Computed values

[DFT-r2SCAN] monoclinic AlOsO4 [P2/c]: conventional cell volume (12 atoms) = 116.8 Å³
[r2SCAN+rVV10] rhombohedral Au3InBi2 [R-3m]: conventional cell volume (hexagonal axes, Z = 3) = 401.4 Å³, volume per atom = 22.30 Å³
[BLYP] wurtzite GaAs [P63mc]: conventional cell volume (4 atoms) = 101.5 Å³
[DFT (LDA)] triclinic ordered CuGa0.5Al0.5SeS [P1]: conventional cell volume (8 atoms) = 154.0 Å³
[r2SCAN+rVV10] tetragonal Ag3Pd [I4/mmm]: conventional cell volume (Z = 2) = 130.3 Å³
[DFT-PBEsol] tetragonal LiBGeS4 [I-4]: conventional cell volume (Z = 2) = 261.8 Å³
[DFT-r2SCAN] triclinic ScGaGeSiO7 [P1]: conventional cell volume (11 atoms) = 123.9 Å³
[r2SCAN+rVV10] hexagonal CoNi2P [P63cm]: conventional cell volume (Z = 6) = 253.2 Å³
[MACE-MPA-0 (machine-learned potential)] hexagonal Mg2Ni [P6222]: conventional cell volume = 311.7 Å³, number of atoms in the cell = 18, volume per atom = 17.32 Å³
[DFT-r2SCAN] monoclinic NaCeSiS4 [P21/m]: conventional cell volume (Z = 2) = 331.1 Å³, volume per atom = 23.65 Å³
[HSE06+D3(BJ)] monoclinic NbS2 [C2/m]: conventional cell volume (6 atoms) = 106.3 Å³
[DFT-r2SCAN] cubic Nb3Sb [Pm-3n]: conventional cell volume = 147.0 Å³, number of atoms in the cell = 8